AcRhH₆ (R-3m) by r2SCAN meta-GGA -> unit cell volume (hexagonal axes, 24 atoms) 242.7 Å³